First-principles data

When AlFe8Nb3 (P3m1) is calculated with r²SCAN, the formation energy is -0.1 eV/atom.

When PdSeTe (P-3m1) is calculated with r²SCAN (remark: doubtful: it includes the strain energy of another functional's geometry), the formation energy is -0.3 eV/atom.

We ran PBEsol+D3(BJ) on Al2P2Sr (R-3m) and found that its formation energy is -0.7 eV/atom.

We ran PBEsol on S8Zr5 (R-3m) and found that its formation energy is -1.7 eV/atom.

We ran r²SCAN on Co2In2Mn (Immm) and found that its formation energy is 0.1 eV/atom.

When the random-alloy phase of Pd3Si0.25P0.75 (Pnma) is calculated with r²SCAN, the formation energy is -0.5 eV/atom.

When Ag5Au (Amm2) is calculated with r²SCAN, the formation energy is 0.0 eV/atom.

When Be2MgTe5Zn2 (C2) is calculated with r²SCAN+rVV10, the formation energy is -0.6 eV/atom.

When CO2V6 (P-31m) is calculated with r²SCAN+rVV10, the formation energy is -1.2 eV/atom.

When selenospinel CuRh2Se4 is calculated with r²SCAN, the formation energy is -0.5 eV/atom.

We ran r²SCAN on C4Cr2HfSi (P3m1) and found that its formation energy is 0.2 eV/atom.

We ran r²SCAN on C7Lu5Re2 (Cmmm) and found that its formation energy is -0.5 eV/atom.